DFT results

1. orthorhombic palladium diselenide: AM05 conventional cell volume 270.1 Å³, number of formula units Z 4
2. Ba2CuTe3 (space group P-6, hexagonal): SevenNet-0 (machine-learned potential) conventional cell volume (Z = 1) 287.7 Å³, volume per atom 47.95 Å³